Cd2BiI (I-42d) / r2SCAN+rVV10 / mn* parallel to the (001) plane 0.050 mₑ / electron effective mass along [001] 0.041 mₑ
La2Ti3O9 (P21) / DFT (r2SCAN) / me* along b 0.84 mₑ